Task: estimate the r²SCAN result for As1 Ga1 Ti4 (space group P4/mcc, no. 124).
Answer: E above hull 100 meV per atom, energy of cohesion 4.68 eV atom⁻¹, D(EF) 0.47 per eV per atom, bare electronic specific heat coefficient γ 6.66 mJ/(mol K²) and density ρ 5.76 g/cm3

Q: What does r²SCAN give for In1 Mg4 Sc3 (space group Immm, no. 71)?
A: The E above hull is 38 meV per atom, the energy of cohesion is 2.82 eV atom⁻¹, the D(EF) is 0.60 per eV per atom, the bare electronic specific heat coefficient γ is 11.36 mJ/(mol K²) and the density ρ is 3.16 g/cm3.

Q: What does r²SCAN give for ScV4Si3 (space group Amm2)?
A: The E above hull is 62 meV per atom, the energy of cohesion is 5.20 eV atom⁻¹, the D(EF) is 0.45 per eV per atom, the bare electronic specific heat coefficient γ is 8.40 mJ/(mol K²) and the density ρ is 4.83 g/cm3.

Task: estimate the r²SCAN result for Al1 Ti2 V2 (space group I4/mmm, no. 139).
Answer: E above hull 40 meV per atom, energy of cohesion 4.65 eV atom⁻¹, D(EF) 0.83 per eV per atom, bare electronic specific heat coefficient γ 9.75 mJ/(mol K²) and density ρ 4.84 g/cm3

Q: What does r²SCAN give for Cu10 Mg1 Sc1 (space group Pmmm, no. 47)?
A: The E above hull is 47 meV per atom, the energy of cohesion is 3.79 eV atom⁻¹, the D(EF) is 0.42 per eV per atom, the bare electronic specific heat coefficient γ is 12.0 mJ/(mol K²) and the density ρ is 7.16 g/cm3.

Task: estimate the r²SCAN result for Mn3 Ni1 V4 (space group Pmmm, no. 47).
Answer: E above hull 56 meV per atom, energy of cohesion 4.29 eV atom⁻¹, D(EF) 0.69 per eV per atom, bare electronic specific heat coefficient γ 12.88 mJ/(mol K²) and density ρ 6.83 g/cm3

Q: What does r²SCAN give for Cd1 In1 Y1 (space group P6_3mc, no. 186)?
A: The E above hull is 0.0 meV per atom, the energy of cohesion is 3.09 eV atom⁻¹, the D(EF) is 0.15 per eV per atom, the bare electronic specific heat coefficient γ is 1.08 mJ/(mol K²) and the density ρ is 6.99 g/cm3.

Task: estimate the r²SCAN result for Sc6FeSn2 (space group P-62m).
Answer: E above hull 34 meV per atom, energy of cohesion 4.37 eV atom⁻¹, D(EF) 0.28 per eV per atom, bare electronic specific heat coefficient γ 5.94 mJ/(mol K²), density ρ 4.61 g/cm3 and E_form (SOC) -0.446 eV atom⁻¹